Computed values

compound; space group; theory; result
Hg₄GeSTe₄; I4mm; DFT (PBEsol); "cell volume 535.5 Å³; number of atoms in the cell 20"
Ta₅Co₄Mo; P4/mmm; DFT (PBEsol); "cell volume V 143.0 Å³; number of atoms in the cell 10"